formula	method	result
YMg(100) grown on SrAgP(101̄0)	r2SCAN+rVV10	minimum interfacial distance 2.68 Å; interface dipole potential -0.56 eV
Pmmn Ag3Sn(100) on Pmc21 AlInN2(100) [wurtzite (11-20)]	r2SCAN+rVV10	minimum interfacial distance 2.18 Å; interface dipole potential 0.507 eV
PdTe(101̄0) grown on CsH(100)	r2SCAN+rVV10	minimum interfacial distance 3.44 Å; interface dipole potential 1.76 eV
TiB₂(101̄1) grown on GaSb(110)	r2SCAN+rVV10	minimum interfacial distance 2.08 Å; interface dipole potential 0.29 eV
Ru(101̄0) grown on FeAs₂(010)	r2SCAN+rVV10	minimum interfacial distance 2.32 Å; interface dipole potential -0.06 eV
Ti₅Si₃(0001) grown on SnSe₂(0001)	r2SCAN+rVV10	minimum interfacial distance 2.47 Å; interface dipole potential -2.39 eV
Pd(111) grown on Ga₇Te₁₀(011̄2)	r2SCAN+rVV10	minimum interfacial distance 2.34 Å; interface dipole potential 0.31 eV
Cu₂GeS₃(010) grown on cubic C(110)	r2SCAN+rVV10	minimum interfacial distance 1.85 Å